Simulation summary

r²SCAN gives Be2Au2Si [I4/mmm, #139] a theoretical density of 10.29 g/cm3, a decomposition energy (negative if stable) of 212 meV atom⁻¹, a cohesive energy of 3.70 eV per atom and a N(E_F) of 0.28 per eV per atom.
r²SCAN predicts that Pd5Zr [Cmmm, #65] has a theoretical density of 10.99 g/cm3, a decomposition energy (negative if stable) of -15 meV atom⁻¹, a cohesive energy of 4.98 eV per atom and a N(E_F) of 0.30 per eV per atom.
r²SCAN predicts that RuBe2 [P4/nmm] has a theoretical density of 6.85 g/cm3, a cohesive energy of 4.92 eV per atom and a N(E_F) of 0.26 per eV per atom.
r²SCAN gives Na2La2Sb2O [I4/mmm] a magnetic moment per atom of 0.00 μB per atom.
r²SCAN predicts that CuCl [I41/amd] has a ΔH_f of -0.54 eV per atom. In the lab, CuCl (nantokite, F-43m) shows a formation enthalpy of -137.2 kJ/mol (298 K).
r²SCAN predicts that TaZrC2 [P4/mmm, #123] (1 + 1 superlattice) has an out-of-plane (c-axis) ρλ product of 9.250 10⁻¹⁶ Ω m².
PBEsol+DMFT at 600 K with a fixed double counting gives PtRh4NiMg2B2 [P4/mbm, #127] (double counting: fixed, kelvin: 600) a proportion of states on the magnetic ions at the poorer edge of the DMFT band gap, defined as 0 if the gap is absent or set by a broad band of 0.0 %.
r2SCAN+rVV10 predicts that Sn4TcLi [I4/mcm, #140] has a ΔH_f of -0.14 eV per atom.
an independent-particle absorption spectrum (r2SCAN+rVV10, shifted to HSE06's gap) predicts that ZnRbSb [P6_3/mmc, #194] has a birefringence Δn at 589 nm of 1.278, a RI at 589 nm of 3.35 and a computed absorption onset offset E_onset − E_g of 0.02 eV.
LDA predicts that SnGeO4 [Cmmm] has a conduction-band effective mass of 0.18 m₀.
HSE06 gives BiLuBa2O6 [R-3, #148] a magnetic moment per atom of 0.00 μB per atom.
PBEsol gives ZnO [F-43m] a bulk elastic modulus of 147 GPa. In the lab, ZnO (wurtzite, P63mc) shows a bulk modulus of 139 GPa (low-temperature limit).
PBEsol gives Si2CGe [Pmn2_1, #31] an average volume per atom of 14.7 Å^3/atom.
HSE06 predicts that yttrium oxide bromide [P4/nmm, #129] has a computed minimum direct energy gap of 5.64 eV.
r2SCAN+rVV10 predicts that NbS2Br2 [P-1, #2] has a hole effective mass in the heaviest direction of 10.21 m₀, an energy separation to the next band at the valence band maximum of 1.12 eV, a minimum energy separation to the next conduction band for states near the CBM of 0.44 eV, a smallest separation ΔE_min to the next band for near-edge hole states of 0.74 eV, a minimum in-plane m_e* of 0.72 m₀ and an in-plane electron effective mass anisotropy ratio (max/min) of 2.5.
r2SCAN+U gives Mo2Tl3Cl9 [R3m, #160] a largest local moment of 2.09 Bohr magnetons and a magnetisation μ_0M of 0.18 T.